CrPdAs in Pnma by r2SCAN + spin-orbit coupling → magnetic hardness parameter 0.65, bound on the energy product 123 kJ/m³, spin magnetisation 0.79 T